First-principles data

With HSE06+BSE, we obtain for CH$_3$N$_3$O$_2$Se (space group P-1) (+1.6% (010) biaxial strain, out-of-plane dimension fixed) an E$_B$ of the lowest-lying direct exciton of 3.348 eV and an E$_X$ (lowest bright state) of 3.019 eV.
Calculations on Ba$_5$Ir$_2$O$_{10}$ (space group C222$_1$) with r²SCAN yield an E above hull of 0.0 meV/atom, a cohesive energy per atom of 5.30 eV atom⁻¹, a ρ$_{calc}$ of 7.37 g/cm3 and a SOC-corrected formation energy of -2.207 eV atom⁻¹.
With r²SCAN, we obtain for Er2Ni2Ga (space group Immm) (remark: metallic, and in good metals electrons carry most of the heat) a B/G ratio of 2.58, a longitudinal wave velocity of 4.03 km/s, a transverse speed of sound of 2.04 km/s, a Debye velocity of 2.28 km/s, a Debye temperature T$_D$ of 261 K and a minimum lattice thermal conductivity of 0.66 W/(m·K).
With r²SCAN+rVV10 with HSE06 band edges, we obtain for Y$_2$C(10-14) [R-3m] on top of GeAsSe(001) [Pnna] (remark: this method failed a lab check: a barrier's change between two metals on one substrate) an n-type barrier height of 1.57 eV and a p-type barrier height of 0.71 eV.
Calculations on Bi$_2$MgO$_4$ (space group C2/m) (calculated at 300 K) with r²SCAN yield a median free path ℓ of the phonons that carry heat of 14 nm, a median phonon group velocity (heat-carrying modes) of 2.4 km/s and a τ$_{median}$ of heat-conducting phonons of 6.9 ps.
Calculations on CaBi$_2$Te$_4$ (space group R-3m) with r²SCAN yield a vertical energy spacing from the valence band edge to the next band below of 0.81 eV.
With MS0, we obtain for ZrHfCrC (space group P-6m2) (same cell size and shape as ZrWCrC) a magnetic moment per atom of 0.23 μB per atom.
Calculations on Ti$_2$PdAu$_2$ (space group Cmcm) with r²SCAN yield a Ti 3d projected DOS at the Fermi level (states/eV per Ti atom) of 0.91, a Pd 4d projected DOS at the Fermi level (states/eV per Pd atom) of 0.19 and an Au 5d projected DOS at the Fermi level (states/eV per Au atom) of 0.063.
Calculations on a neutral vacant O site (VO) (next to 2 Sn and 1 Zr) in HfZrSn$_2$O$_8$ (space group Pm) (simulation box of 24 atoms) with HSE06@PBE yield a theoretical max. energy gap near E$_F$ of 2.335 eV and a theoretical E$_{LUMO}$ − E$_{HOMO}$ of 2.335 eV.
Calculations on Sr$_3$P$_2$S$_8$ (space group R-3c) with r²SCAN+rVV10 yield a shear modulus of elasticity of 10.2 GPa, an E-modulus of 27.7 GPa, a lateral contraction ratio ν of 0.35, a ρ$_{calc}$ of 2.87 g/cm3, a bulk modulus (K) of 31.3 GPa and an A^U of 0.86.
With r²SCAN, we obtain for Ta2CoRh (space group P4/mmm) a worst-axis ρ$_{0λ}$ of 18.6 ×10⁻¹⁶ Ω m².
With HSEsol, we obtain for a (110)-cut slab of gallium mononitride (around 8 angstroms thick, outermost gallium swapped out for scandium) a conduction band minimum below the vacuum level of 1.96 eV.
With r²SCAN, we obtain for Rb$_4$CdSi$_2$O$_7$ (space group P-1) a formation enthalpy of -2.27 eV atom⁻¹.
Calculations on Mg$_2$Rh$_3$In(010) (space group Cmmm) (film thickness 13.2 Å) with HSEsol (remark: doubtful: it includes the strain energy of another functional's geometry) yield a surface energy σ of 1.92 J/m².
Calculations on Fe$_2$As$_3$ (space group R-3c) with r²SCAN yield a logarithmic volume derivative of the magnetic moment of 2.50 and a bulk modulus (K) of 102 GPa.
With r²SCAN with spin–orbit coupling, we obtain for CB electrons in CaAu$_2$O$_4$ (space group I4$_1$/a) a peak thermoelectric power factor per relaxation time at 300 K of 7.5 ×10¹⁰ W/(m K² s), a peak thermoelectric power factor per relaxation time at 600 K of 16 ×10¹⁰ W/(m K² s) and a peak thermoelectric power factor per relaxation time at 900 K of 19 ×10¹⁰ W/(m K² s).